Computed values

Calculations on Ni2MoO5 in P-1 with r2SCAN+U yield a calculated VBM–CBM gap of 2.16 eV.
With r2SCAN+rVV10, we obtain for a-Sb<sub>38</sub>Se<sub>57</sub>S<sub>5</sub> (remark: a learned potential made the glass; this method failed its lab check; its conductivities tend to be low) a harmonic (Allen-Feldman) thermal conductivity at 600 K of 0.182 W/m-K.
With r²SCAN, we obtain for ScWB4 in Immm a shear modulus of elasticity of 231 GPa, a Young's modulus of 540 GPa, a transverse contraction ratio of 0.17, a ρ<sub>calc</sub> of 8.31 g/cc, a bulk modulus of 268 GPa and a universal elastic anisotropy index of 0.22.
With r2SCAN+rVV10 with HSE06 band edges, we obtain for Se vacancy in zinc-blende MgSe in F-43m (in the growth that favours it most) an E<sub>form</sub> (E<sub>F</sub> at midgap) of 1.44 eV.
Calculations on AuZnIn<sub>2</sub> in Amm2, no. 38 with r²SCAN yield a worst-axis resistivity scaling figure of merit ρ<sub>0</sub> × λ of 12.0 ×10⁻¹⁶ Ω m².
With HSE06, we obtain for an oxygen vacancy (V<sub>O</sub>) in LiTa<sub>3</sub>O<sub>8</sub> in C2/c, no. 15 (8f site, fractional coordinates 0.15, 0.05, 0.06) (remark: further charges may be stable) a zero-phonon line energy E<sub>ZPL</sub> for capture of a hole by the defect with charge +1 of 3.90 eV, a reorganization energy for hole capture by the q = +1 defect of 1.42 eV, a ⟨ħω⟩ (h⁺ capture, initial q = +1) of 60 meV, a lower bound on the Huang–Rhys factor S for hole capture in charge state +1 of 23.6, a classical activation barrier to radiationless hole capture at a centre of charge +1 of 1.09 eV and a photoluminescence peak energy for radiative recombination of a valence-band hole with the defect in charge state +1 of 2.49 eV.
Calculations on LaAlP<sub>2</sub>O<sub>6</sub> in R-3m, no. 166 (under 10 GPa) with HSE06 yield a calculated VBM–CBM gap of 4.33 eV.
Calculations on Co<sub>2</sub>NiGe<sub>2</sub> in R3m, no. 160 (+0.8% [11-20] uniaxial strain) with SevenNet-l3i5 (machine-learned potential) yield a volume per atom of 12.1 A^3/atom.